Task: estimate the r2SCAN meta-GGA result for GeSr2 in Fm-3m (remark: without LO-TO splitting).
Answer: highest phonon wavenumber at q = 0 (without LO–TO splitting) 124 cm⁻¹

Q: What does r2SCAN meta-GGA give for ordered Cu2Ga0.5Al0.5 in C2/m?
A: The resistivity–mean free path product along the worst axis is 11.6 ×10⁻¹⁶ Ω m².

Task: estimate the r2SCAN meta-GGA result for Co2InY2 in Cmmm.
Answer: C44 44.9 GPa, C55 50.7 GPa and C66 52.1 GPa

Q: What does HSE06 hybrid DFT give for Bi5La4Y in I4/m?
A: The theoretical SOC-corrected band gap is 0.00 eV.

Q: What does r2SCAN meta-GGA give for Ge2Na2S6Zn in Cc?
A: The max. longitudinal piezo coefficient e is 0.46 C/m2, the largest longitudinal piezoelectric voltage constant is 256 mV m/N and the largest effective transverse piezoelectric coefficient of a clamped film is 0.42 C/m2.

Q: What does HSE06 hybrid DFT give for Ti vacancy in Ba3TiS5 in I4/mcm?
A: The (2+/0) transition level above the valence band is 0.79 eV, the (2+/0) transition level below the conduction band is 1.42 eV, the (0/2-) transition level above the valence band is 1.37 eV, the (0/2-) transition level below the conduction band is 0.84 eV, the (2-/4-) transition level above the valence band is 1.76 eV and the (2-/4-) transition level below the conduction band is 0.45 eV.

Task: estimate the rev-vdW-DF2 result for AuEr in Pm-3m.
Answer: ΔH_f -0.93 eV/atom

Q: What does r2SCAN meta-GGA give for the interface between HfC and Si(110)?
A: The interface energy E_int is 1.17 J m⁻².

Task: estimate the DFT (PBEsol) result for CsVTeSe2 in P-1.
Answer: ΔH_f -0.71 eV/atom

Q: What does DFT (PBEsol) give for Ba3Rh2BiO9 in P-3m1?
A: The theoretical gap between the highest occupied and lowest unoccupied levels is 0.000 eV.

Q: What does r2SCAN meta-GGA give for Na2LaIrO6 in P21/c?
A: The magnetization M is 0.00 μB/atom.

Q: What does r2SCAN meta-GGA give for Cu4Ge2S3Se3 in Pmm2 (Pmm2 ordering, 56% unlike pairs)?
A: The cell volume per atom is 19.9 A^3/atom.

Q: What does strained cells' stresses (r²SCAN+rVV10) give for ordered PbSb0.25P0.75 in P-3 (temperature: 600, bands: hse06, carriers: holes, doping: 19)?
A: The longitudinal modulus used as AMSET input is 42 GPa.

Task: estimate the HSE06 hybrid DFT result for a slab model of the (10-10) surface of GdPdSb (≈8-Å-thick layer).
Answer: magnetization M 2.33 μB/atom

Task: estimate the r²SCAN+rVV10 with HSE06 band edges result for SrCu2O2(100) grown on hexagonal MoS2(0001).
Answer: VBM of SrCu2O2 relative to MoS2 0.266 eV and CBM of SrCu2O2 relative to MoS2 1.91 eV

Q: What does r2SCAN meta-GGA give for Mg3SbN in Pm-3m?
A: The rms atomic displacement of magnesium per Cartesian direction at 0 K is 0.057 Å, the rms atomic displacement of antimony per Cartesian direction at 0 K is 0.036 Å and the rms atomic displacement of nitrogen per Cartesian direction at 0 K is 0.056 Å.

Q: What does DFT (PBEsol) give for Cd2Ag3 in Immm (-3% uniaxial strain along [001])?
A: The electronic DOS in a window of about ±0.2 eV centered on the Fermi energy is 0.277 states/eV per atom, the energy relative to the unstrained structure is 4.331 meV per atom and the longitudinal stress in uniaxial tension (+) or compression (−) is -2.700 GPa.

Task: estimate the HSE06 hybrid DFT result for GeTa in P-6m2.
Answer: cell volume per atom 16.7 A^3/atom

Task: estimate the r2SCAN meta-GGA result for CaGaMg4 in Pmma.
Answer: absorptive part of the interband relative permittivity at 3 eV 6.9 and absorptive part of the interband relative permittivity at 5 eV 2.4

Q: What does HSE06+BSE give for Cl5H2In in P1?
A: The lowest direct exciton binding energy is 1.897 eV, the first bright exciton energy E_X is 3.479 eV and the index of refraction at 589 nm (excitons included) is 1.781.

Task: estimate the r2SCAN meta-GGA result for K3Np2O9Pa in P-3m1.
Answer: E_hull 26 meV per atom, atomization energy per atom 5.99 eV/atom, density 6.71 g/cm^3 and energy of formation including the spin-orbit interaction -3.134 eV/atom

Q: What does r²SCAN+rVV10 give for C8H6Cl3NO in Pc?
A: The energy separation between the two highest valence bands is 0.00 eV.

Q: What does PET-OMAD-S (machine-learned potential) give for Ga2Zr in Cmcm?
A: The lowest Γ-point phonon frequency excluding acoustic modes (imaginary reported as negative) is 76.56 cm⁻¹.

Q: What does r2SCAN meta-GGA give for Sr5CaAg6 in Immm?
A: The absorptive part of the interband relative permittivity at 0.5 eV is 10, the absorptive part of the interband relative permittivity at 0.75 eV is 3.5, the absorptive part of the interband relative permittivity at 1 eV is 3.0, the absorptive part of the interband relative permittivity at 1.25 eV is 3.0, the absorptive part of the interband relative permittivity at 1.5 eV is 3.9 and the absorptive part of the interband relative permittivity at 2 eV is 8.3.